First-principles data

Formula  Space group  Method  Net magnetic moment per formula unit [μB]
HfTiNb2  F-43m, cubic  r2SCAN meta-GGA  1.47